First-principles data

At the r2SCAN+U+rVV10 level, BiCrGeO₅ (C2/c) shows a unit cell volume of 388.8 Å³, a number of atoms in the cell of 32 and a volume per atom of 12.15 Å³.
At the OFR2 level, zinc-blende BeSe shows a unit cell volume of 136.9 Å³ and a number of formula units Z of 4.